compound, space group, theory, VB spin splitting [meV], spin-splitting parameter α of the valence band [eV Å], conduction-band spin splitting Δ_c [meV], SOC-induced spin-splitting parameter α (conduction band) [eV Å]
LiCaTa2O6F, Imma, r2SCAN with spin–orbit coupling, 0.00, 0.00, 0.00, 0.00
ordered Rb0.2K0.8Br, I4/mmm, r2SCAN with spin–orbit coupling, 0.00, 0.00, 0.00, 0.00